[r2SCAN] Ta₂RuB₂ (P4/mnc, no. 128): electric field gradient V_zz at Ta = -9.42 ×10²¹ V/m², asymmetry parameter of the electric field gradient at Ta = 0.51, magnitude of the Ta quadrupole coupling constant = 722 MHz, highest-frequency Ta NQR line = 151 MHz, electric field gradient V_zz at Ru = -4.72 ×10²¹ V/m², asymmetry parameter of the electric field gradient at Ru = 0.00
[r2SCAN] Mg2Ru5GeSi2 (P4/mbm): electric field gradient V_zz at Mg = 0.98 ×10²¹ V/m², asymmetry parameter of the electric field gradient at Mg = 0.87, magnitude of the Mg quadrupole coupling constant = 4.72 MHz, highest-frequency Mg NQR line = 1.28 MHz, electric field gradient V_zz at Ge = 6.97 ×10²¹ V/m², asymmetry parameter of the electric field gradient at Ge = 0.00